## FeNiPd [I4mm]
r2SCAN meta-GGA results
interband ε_2 at 0.5 eV: 37
interband ε_2 at 0.75 eV: 36
interband ε_2 at 1 eV: 41
interband ε_2 at 1.25 eV: 40
interband ε_2 at 1.5 eV: 30
interband ε_2 at 2 eV: 23

## ordered Sn0.25Si0.25Ge0.5 [Pmm2]
DFT (PBEsol) results
volume per atom: 24.8 Å3/atom

## SiO(SeO3) [P2_1/c]
r²SCAN+rVV10 results
net spin moment: 0.00 μB per atom

## La2Pt [Pnnm]
r2SCAN meta-GGA results
D_calc: 7.62 g/cm³
energy of cohesion: 5.33 eV per atom
density of states at the Fermi level: 0.929 per eV per atom

## Mg3Mo2O8(SeO3) [P-1]
r2SCAN meta-GGA results
electron effective mass along an axis tilted 22 degrees from [1−10]: 5.0 m₀
electron effective mass along an axis tilted 13 degrees from [10−1]: 6.8 m₀
electron effective mass along an axis tilted 9 degrees from [110]: 20 m₀

## Rb3CuF5 [P4/mbm]
r²SCAN+U results
energy above the convex hull: 47 meV atom⁻¹
D_calc: 4.02 g/cm³

## GaNb7O12 [P-1], (100) surface, on: cation
r2SCAN meta-GGA results
energy of adsorption of CO at a metal or metalloid ion site: -0.66 eV
energy of adsorption of H2O at a metal or metalloid ion site: -0.81 eV
relative energy of adsorption ΔE_ad(CO) − ΔE_ad(H2O) at a surface metal or metalloid ion: 0.15 eV

## Hf2VTe6 [C2/m], atomically thin sheet, layer count 1
rVV10 results
work function φ: 5.13 eV